## Cs2AgCeBr6 (Fm-3m)
r2SCAN+U results
calculated least direct gap: 2.06 eV

## Al₂TiBr₈ (aluminum titanium bromide) (Pnnm, #58)
r2SCAN+U+rVV10 results
rms displacement along one axis at 0 K (Al): 0.056 Å
rms displacement along one axis at 0 K (Ti): 0.053 Å
rms displacement along one axis at 0 K (Br): 0.055 Å